InAsS₃ [Cmc2₁, no. 36] was studied in r²SCAN+rVV10 and r²SCAN, where its phonon frequency ω of the mode with the highest Raman intensity equals 147 cm-1, its percentage contribution of the strongest mode to the total integrated Raman intensity equals 17, its scattering efficiency of the most intense Raman band equals 5200 ×10⁻⁹ per cm per sr, its summed Raman efficiency ΣS_i (all peaks) equals 30000 ×10⁻⁹ per cm per sr and its average electronic contribution to the dielectric constant equals 9.15.